r2SCAN+rVV10 gives Ti3SnO8 (P2) a unit cell volume of 126.8 Å³, a number of atoms in the cell of 12 and a volume per atom of 10.57 Å³.
r2SCAN+rVV10 gives SrY2S4 (Fd-3m) a unit cell volume of 1579 Å³ and a number of atoms in the cell of 56.
MACE-MPA-0 (machine-learned potential) predicts that BaAu5Zn (I-4m2) has a unit-cell volume (Z = 2) of 295.7 Å³.
PBEsol gives ScAlN2 (#166) a unit cell volume (hexagonal axes) of 116.7 Å³, a number of formula units Z of 3 and a volume per atom of 9.722 Å³.
r²SCAN gives V6CrFe (#123) a unit cell volume (Z = 1) of 99.34 Å³ and a volume per atom of 12.42 Å³.
r²SCAN gives MoCoP2 (#194) a unit cell volume of 104.4 Å³ and a number of atoms in the cell of 8.
r2SCAN+rVV10 gives OsTlCl6 (#166) a cell volume V (hexagonal axes) of 618.0 Å³ and a number of atoms in the cell of 24.
r2SCAN+rVV10 predicts that Li6Rh4Pd4Pt4Ge3Si3 (#12) has a volume of the unit cell of 616.3 Å³ and a number of atoms in the cell of 48.